NaZn2(SeO3)2(OH) (Pnma) was studied in r²SCAN shifted to the HSE06 gap, where its refractive index at 589 nm (along a) equals 1.80, its refractive index at 589 nm (along b) equals 1.84 and its refractive index at 589 nm (along c) equals 1.78.
LiPaAsN (P4/nmm) was studied in r²SCAN shifted to the HSE06 gap + spin-orbit coupling, where its refractive index at 589 nm (across c) equals 3.97 and its refractive index at 589 nm (along c) equals 4.36.
TlCuIrBr6 (C2) was studied in r²SCAN+rVV10 shifted to the HSE06 gap, where its refractive index at 589 nm (at 22° from a) equals 1.87, its refractive index at 589 nm (along b) equals 1.96 and its refractive index at 589 nm (at 20° from c) equals 2.12.
Within r²SCAN shifted to the HSE06 gap, Y3Si3O10F (P2_1/c) is found to have a refractive index at 589 nm (along b) of 1.71, a refractive index at 589 nm (at 5° from a) of 1.73 and a refractive index at 589 nm (nearly perpendicular to the ab plane) of 1.74.
Within r²SCAN+rVV10 shifted to the HSE06 gap, Cs2Rb2ZnP2 (R-3m) is found to have a refractive index at 589 nm (across c) of 2.43 and a refractive index at 589 nm (along c) of 3.06.
BaLaBiO4 (Imma) was studied in r²SCAN shifted to the HSE06 gap, where its refractive index at 589 nm (along a) equals 2.21, its refractive index at 589 nm (along b) equals 2.17 and its refractive index at 589 nm (along c) equals 2.19.
CaSe2O6 (P21/c) was studied in r²SCAN shifted to the HSE06 gap, where its refractive index at 589 nm (along b) equals 1.68, its refractive index at 589 nm (at 15° from a) equals 1.75 and its refractive index at 589 nm (at 21° from c) equals 1.78.
Within r²SCAN+rVV10 shifted to the HSE06 gap, SrAs2S4 (P1) is found to have a refractive index at 589 nm (at 17° from c) of 2.57, a refractive index at 589 nm (nearly perpendicular to the ac plane) of 2.96 and a refractive index at 589 nm (at 15° from a) of 3.35.
Within r²SCAN shifted to the HSE06 gap, SrCrO4 (I4_1/a) is found to have a refractive index at 589 nm (across c) of 2.18 and a refractive index at 589 nm (along c) of 2.13. Experiment gives SrCrO4 (P21/c) a refractive index of 2.01.
Within r²SCAN shifted to the HSE06 gap, K8(H6TeO6)(P8O24)·2H2O (P-1) is found to have a refractive index at 589 nm (at 4° from c) of 1.52, a refractive index at 589 nm (nearly perpendicular to the ac plane) of 1.53 and a refractive index at 589 nm (at 14° from a) of 1.55.
Within r²SCAN+rVV10 shifted to the HSE06 gap, γ-In2Se3 is found to have a refractive index at 589 nm (across c) of 3.04 and a refractive index at 589 nm (along c) of 2.85.
Within r²SCAN+U shifted to the HSE06 gap, Sr2Fe2(PO4)3F2 (P-1) is found to have a refractive index at 589 nm (at 41° from a) of 1.13, a refractive index at 589 nm (at 37° from b) of 1.36 and a refractive index at 589 nm (at 14° from c) of 1.77.
K2Bi2US6 (C2/m) was studied in r²SCAN+rVV10 shifted to the HSE06 gap, where its refractive index at 589 nm (perpendicular to the ab plane) equals 2.27, its refractive index at 589 nm (along b) equals 2.57 and its refractive index at 589 nm (along a) equals 2.60.
Within r²SCAN+rVV10 shifted to the HSE06 gap, C11H10Cl2N2 (Cc) is found to have a refractive index at 589 nm (along a) of 1.84, a refractive index at 589 nm (along b) of 1.89 and a refractive index at 589 nm (perpendicular to the ab plane) of 2.01.
Within r²SCAN+U shifted to the HSE06 gap, VBO3 (P2_1/m) is found to have a refractive index at 589 nm (at 52° from a) of 1.92, a refractive index at 589 nm (along b) of 2.05 and a refractive index at 589 nm (at 33° from c) of 2.14.
Within r²SCAN shifted to the HSE06 gap, NaIrF5 (C2/c) is found to have a refractive index at 589 nm (along b) of 1.64, a refractive index at 589 nm (at 24° from c) of 1.66 and a refractive index at 589 nm (at 49° from a) of 1.66.